Calculated properties

- SnSrSO6 in P312: HSE06 frequency of the lowest Γ-point optical mode (negative values denote imaginary frequencies) 130.1 cm⁻¹
- Cu2AgRbH4 in F-43m: PET-OMat-S (machine-learned potential) frequency of the lowest Γ-point optical mode (negative values denote imaginary frequencies) -190.7 cm⁻¹
- Ga2Ir2Sc in I4/mmm, lattice fixed to that of LaIr2Ga2: HSE06 frequency of the lowest Γ-point optical mode (negative values denote imaginary frequencies) -77.32 cm⁻¹
- NbCoPd in Imm2: PBEsol frequency of the lowest Γ-point optical mode (negative values denote imaginary frequencies) 146.4 cm⁻¹